Computed values

Calculations on Ga2GeTe (I-42d, tetragonal) with r2SCAN+rVV10 yield a hole effective mass in the ab plane of 0.29 m0 and a hole effective mass along [001] of 0.36 m0.

With r2SCAN+rVV10, we obtain for BePbTl2Cl6 (R3, rhombohedral) a hole effective mass in the ab plane of 5.6 m0 and a hole effective mass along [001] of 3.2 m0.

Calculations on Cs2TiTe3 (Cmcm) with r2SCAN+rVV10 yield a hole effective mass along [001] of 0.17 m0, a b-axis hole effective mass of 4.5 m0 and a m_h* along a of 32 m0.

With r2SCAN+rVV10, we obtain for SnInYCl6 (P312, trigonal) a hole effective mass in the ab plane of 1.2 m0 and a hole effective mass along [001] of 3.2 m0.

With DFT-r2SCAN, we obtain for CsGa(SeO4)2 (P-3) a hole effective mass in the ab plane of 5.7 m0 and a hole effective mass along [001] of 3.0 m0.

Calculations on C14H28N12O10 (P-1, triclinic) with r2SCAN+rVV10 yield a hole effective mass at 17° from the c* axis of 4.0 m0 and a m_h at 17° to [100] of 11 m0.

With r2SCAN+U, we obtain for MnZn2CaF8 (I-4, tetragonal) a hole effective mass in the ab plane of 12 m0.

With r2SCAN+U, we obtain for Co2K2F7 (Ama2, orthorhombic) a hole effective mass along [001] of 12 m0 and a m_h* along a of 46 m0.

Calculations on VSbO4 (I41md, tetragonal) with DFT-r2SCAN yield a hole effective mass in the ab plane of 2.5 m0 and a hole effective mass along [001] of 5.9 m0.

With DFT-r2SCAN, we obtain for TcSr3Na3O8 (R-3m, rhombohedral) a hole effective mass in the ab plane of 2.4 m0 and a hole effective mass along [001] of 11 m0.

Calculations on Cu3Tm2CsSe5 (Cmcm, orthorhombic) with DFT-r2SCAN yield a m_h* along a of 0.71 m0, a hole effective mass along [001] of 1.1 m0 and a b-axis hole effective mass of 2.2 m0.

Calculations on Ag2TmGdTe4 (Cmm2, orthorhombic) with r2SCAN+rVV10 yield a hole effective mass along [001] of 0.36 m0, a b-axis hole effective mass of 0.47 m0 and a m_h* along a of 0.50 m0.

With DFT-r2SCAN, we obtain for RhAl2La3O9 (P-3m1, trigonal) a hole effective mass in the ab plane of 2.9 m0 and a hole effective mass along [001] of 3.5 m0.

Calculations on AuMgF6 (R-3, rhombohedral) with DFT-r2SCAN yield a hole effective mass in the ab plane of 19 m0 and a hole effective mass along [001] of 6.1 m0.

With DFT-r2SCAN, we obtain for low-temperature argyrodite Li6AsS5I a b-axis hole effective mass of 1.6 m0, a m_h at 9° to [100] of 1.7 m0 and a hole effective mass at 9° from the c* axis of 2.9 m0.

With r2SCAN+rVV10, we obtain for C14H17NO5 (P21, monoclinic) a b-axis hole effective mass of 8.4 m0 and a m_h at 7° to [100] of 47 m0.

With DFT-r2SCAN, we obtain for Au2F5 (P-1, triclinic) a hole effective mass m_h* at 11° from [001] of 1.2 m0, a valence-band hole effective mass at an angle of 22° to the reciprocal axis a* of 3.4 m0 and a hole eff. mass (11° from [110]) of 6.6 m0.

With r2SCAN+rVV10, we obtain for IrKCl4 (C2/c, monoclinic) a hole eff. mass (16° from [10−1]) of 12 m0, a hole eff. mass (9° from [101]) of 17 m0 and a b-axis hole effective mass of 18 m0.

Calculations on Zn2MgBaBr8 (P-3, trigonal) with r2SCAN+rVV10 yield a hole effective mass in the ab plane of 1.8 m0 and a hole effective mass along [001] of 4.1 m0.

Calculations on Ag3SbTe3 (R-3, rhombohedral) with r2SCAN+rVV10 yield a hole effective mass in the ab plane of 0.39 m0 and a hole effective mass along [001] of 0.37 m0.

With r2SCAN+rVV10, we obtain for SbTeO3Cl (Pnma, orthorhombic) a m_h* along a of 1.1 m0, a hole effective mass along [001] of 2.4 m0 and a b-axis hole effective mass of 14 m0.

With r2SCAN+U, we obtain for PuMnCeO6 (P42nm, tetragonal) a hole effective mass in the ab plane of 2.5 m0 and a hole effective mass along [001] of 1.6 m0.

Calculations on VCaO3 (P-1, triclinic) with r2SCAN+U yield a hole eff. mass (26° from [11−1]) of 3.7 m0, a hole effective mass m_h* at 9° from the b* axis of 6.4 m0 and a hole effective mass m_h* at 14° from [001] of 14 m0.

With r2SCAN+rVV10, we obtain for NpY3Tl4S8 (R-3m, rhombohedral) a hole effective mass in the ab plane of 1.4 m0.

With r2SCAN+rVV10, we obtain for Gd2H2IBr3 (P3m1) a hole effective mass in the ab plane of 1.5 m0.

With DFT-r2SCAN, we obtain for Nd(HF)(BF4)2F (P21/m) a b-axis hole effective mass of 1.9 m0.

Calculations on Rb2YNpTe4 (P2/m) with r2SCAN+rVV10 yield a m_h at 10° to [100] of 0.66 m0, a b-axis hole effective mass of 1.7 m0 and a hole effective mass at 10° from the c* axis of 3.5 m0.

With r2SCAN+rVV10, we obtain for YSbSe3 (R-3, rhombohedral) a hole effective mass in the ab plane of 0.96 m0 and a hole effective mass along [001] of 0.43 m0.

With DFT-r2SCAN, we obtain for Ac2ErTbO6 (P21/c, monoclinic) a m_h at 2° to [100] of 2.2 m0, a b-axis hole effective mass of 4.1 m0 and a hole effective mass at 2° from the c* axis of 4.7 m0.

Calculations on C12H36AlCl3O6S6 (R-3, rhombohedral) with r2SCAN+rVV10 yield a hole effective mass in the ab plane of 24 m0 and a hole effective mass along [001] of 15 m0.

Calculations on MnCaTlCl6 (P-3, trigonal) with r2SCAN+U+rVV10 yield a hole effective mass in the ab plane of 3.7 m0 and a hole effective mass along [001] of 4.5 m0.

Calculations on Cs2AgBr3Cl (Amm2) with r2SCAN+rVV10 yield a b-axis hole effective mass of 2.2 m0 and a hole effective mass along [001] of 4.3 m0.